In2O(PO4) in P-1, No. 2, electrons as charge carriers by r2SCAN with spin–orbit coupling -> Seebeck coefficient at 900 K and a carrier concentration of 1e+18 cm⁻³ -634 μV/K, Seebeck coefficient at 900 K and a carrier concentration of 1e+19 cm⁻³ -436 μV/K, Seebeck coefficient at 900 K and a carrier concentration of 1e+20 cm⁻³ -244 μV/K, Seebeck coefficient at 900 K and a carrier concentration of 1e+21 cm⁻³ -82 μV/K
cubic K2SiF6, electrons as charge carriers by r2SCAN with spin–orbit coupling -> Seebeck coefficient at 900 K and a carrier concentration of 1e+18 cm⁻³ -563 μV/K, Seebeck coefficient at 900 K and a carrier concentration of 1e+19 cm⁻³ -366 μV/K, Seebeck coefficient at 900 K and a carrier concentration of 1e+20 cm⁻³ -179 μV/K
MgGaAlTe4 in I-4, No. 82, holes by r2SCAN with spin–orbit coupling -> Seebeck coefficient at 900 K and a carrier concentration of 1e+18 cm⁻³ 691 μV/K, Seebeck coefficient at 900 K and a carrier concentration of 1e+19 cm⁻³ 494 μV/K, Seebeck coefficient at 900 K and a carrier concentration of 1e+20 cm⁻³ 299 μV/K, Seebeck coefficient at 900 K and a carrier concentration of 1e+21 cm⁻³ 127 μV/K
Ca2P2Se6 in P21/c, No. 14, electrons as charge carriers by HSE06 with spin–orbit coupling -> Seebeck coefficient at 900 K and a carrier concentration of 1e+18 cm⁻³ -751 μV/K, Seebeck coefficient at 900 K and a carrier concentration of 1e+19 cm⁻³ -553 μV/K, Seebeck coefficient at 900 K and a carrier concentration of 1e+20 cm⁻³ -355 μV/K, Seebeck coefficient at 900 K and a carrier concentration of 1e+21 cm⁻³ -160 μV/K
Zn2Ni3O8 in C2/m, No. 12, holes by r2SCAN+U with spin–orbit coupling (remark: The undoped crystal's own electrons and holes change the coefficient by 10 μV/K or more up to 10¹⁹ per cm³ at 900 K, and the second set's often at heavier doping and lower temperature too. Those values hang on the gap, and on giving electrons and holes the same relaxation time. HSE06 gives these bands a gap of 2.32 eV) -> Seebeck coefficient at 900 K and a carrier concentration of 1e+18 cm⁻³ 7 μV/K, Seebeck coefficient at 900 K and a carrier concentration of 1e+19 cm⁻³ 534 μV/K, Seebeck coefficient at 900 K and a carrier concentration of 1e+20 cm⁻³ 402 μV/K, Seebeck coefficient at 900 K and a carrier concentration of 1e+21 cm⁻³ 206 μV/K
BiAsTeSe2 in R3m, No. 160, electrons as charge carriers by r2SCAN with spin–orbit coupling (remark: The undoped crystal's own electrons and holes change the coefficient by 10 μV/K or more up to 10¹⁹ per cm³ at 600 K and up to 10¹⁹ at 900 K, and the second set's often at heavier doping and lower temperature too. Those values hang on the gap, and on giving electrons and holes the same relaxation time. r2SCAN usually makes a gap too narrow. HSE06 gives these bands a gap of 0.24 eV) -> Seebeck coefficient at 900 K and a carrier concentration of 1e+18 cm⁻³ -44 μV/K, Seebeck coefficient at 900 K and a carrier concentration of 1e+19 cm⁻³ -110 μV/K, Seebeck coefficient at 900 K and a carrier concentration of 1e+20 cm⁻³ -144 μV/K
zinc-blende GaN in F-43m, electrons by r2SCAN with spin–orbit coupling -> Seebeck coefficient at 900 K and a carrier concentration of 1e+18 cm⁻³ -418 μV/K, Seebeck coefficient at 900 K and a carrier concentration of 1e+19 cm⁻³ -227 μV/K, Seebeck coefficient at 900 K and a carrier concentration of 1e+20 cm⁻³ -82 μV/K
MgCd4O5 in I4/m, No. 87, electrons as charge carriers by HSE06 with spin–orbit coupling -> Seebeck coefficient at 900 K and a carrier concentration of 1e+18 cm⁻³ -432 μV/K, Seebeck coefficient at 900 K and a carrier concentration of 1e+19 cm⁻³ -240 μV/K, Seebeck coefficient at 900 K and a carrier concentration of 1e+20 cm⁻³ -87 μV/K
podlesnoite (BaCa2(CO3)2F2), electrons as charge carriers by HSE06 with spin–orbit coupling -> Seebeck coefficient at 900 K and a carrier concentration of 1e+18 cm⁻³ -722 μV/K, Seebeck coefficient at 900 K and a carrier concentration of 1e+19 cm⁻³ -524 μV/K, Seebeck coefficient at 900 K and a carrier concentration of 1e+20 cm⁻³ -326 μV/K, Seebeck coefficient at 900 K and a carrier concentration of 1e+21 cm⁻³ -136 μV/K
Na2CaP4O12 in P4/nbm, No. 125, holes by r2SCAN with spin–orbit coupling -> Seebeck coefficient at 900 K and a carrier concentration of 1e+18 cm⁻³ 751 μV/K, Seebeck coefficient at 900 K and a carrier concentration of 1e+19 cm⁻³ 553 μV/K, Seebeck coefficient at 900 K and a carrier concentration of 1e+20 cm⁻³ 356 μV/K, Seebeck coefficient at 900 K and a carrier concentration of 1e+21 cm⁻³ 174 μV/K
Mg3CdSe4 in P-43m, holes by r2SCAN with spin–orbit coupling -> Seebeck coefficient at 900 K and a carrier concentration of 1e+18 cm⁻³ 758 μV/K, Seebeck coefficient at 900 K and a carrier concentration of 1e+19 cm⁻³ 560 μV/K, Seebeck coefficient at 900 K and a carrier concentration of 1e+20 cm⁻³ 364 μV/K, Seebeck coefficient at 900 K and a carrier concentration of 1e+21 cm⁻³ 183 μV/K
elpasolite K2NaScF6, holes by r2SCAN with spin–orbit coupling (remark: The holes are so heavy that they may hop rather than move in bands, which the calculation assumes) -> Seebeck coefficient at 900 K and a carrier concentration of 1e+18 cm⁻³ 903 μV/K, Seebeck coefficient at 900 K and a carrier concentration of 1e+19 cm⁻³ 704 μV/K, Seebeck coefficient at 900 K and a carrier concentration of 1e+20 cm⁻³ 506 μV/K, Seebeck coefficient at 900 K and a carrier concentration of 1e+21 cm⁻³ 307 μV/K
BaLaAuO3 in Cmcm, No. 63, electrons as charge carriers by HSE06 with spin–orbit coupling -> Seebeck coefficient at 900 K and a carrier concentration of 1e+18 cm⁻³ -673 μV/K, Seebeck coefficient at 900 K and a carrier concentration of 1e+19 cm⁻³ -475 μV/K, Seebeck coefficient at 900 K and a carrier concentration of 1e+20 cm⁻³ -276 μV/K, Seebeck coefficient at 900 K and a carrier concentration of 1e+21 cm⁻³ -85 μV/K
Ca3Sn2O7 in Cmc21, No. 36, electrons as charge carriers by r2SCAN with spin–orbit coupling -> Seebeck coefficient at 900 K and a carrier concentration of 1e+18 cm⁻³ -537 μV/K, Seebeck coefficient at 900 K and a carrier concentration of 1e+19 cm⁻³ -340 μV/K, Seebeck coefficient at 900 K and a carrier concentration of 1e+20 cm⁻³ -158 μV/K
Ba2CaGa2P4 in C2/m, holes by r2SCAN with spin–orbit coupling (remark: The undoped crystal's own electrons and holes change the coefficient by 10 μV/K or more up to 10¹⁹ per cm³ at 600 K and up to 10²⁰ at 900 K, and the second set's often at heavier doping and lower temperature too. Those values, of which some even have their sign reversed, hang on the gap, and on giving electrons and holes the same relaxation time. r2SCAN usually makes a gap too narrow. HSE06 gives these bands a gap of 0.86 eV) -> Seebeck coefficient at 900 K and a carrier concentration of 1e+18 cm⁻³ -130 μV/K, Seebeck coefficient at 900 K and a carrier concentration of 1e+19 cm⁻³ 39 μV/K, Seebeck coefficient at 900 K and a carrier concentration of 1e+20 cm⁻³ 314 μV/K, Seebeck coefficient at 900 K and a carrier concentration of 1e+21 cm⁻³ 141 μV/K
InS in P-6m2, No. 187, electrons as charge carriers by r2SCAN with spin–orbit coupling -> Seebeck coefficient at 900 K and a carrier concentration of 1e+18 cm⁻³ -430 μV/K, Seebeck coefficient at 900 K and a carrier concentration of 1e+19 cm⁻³ -240 μV/K, Seebeck coefficient at 900 K and a carrier concentration of 1e+20 cm⁻³ -106 μV/K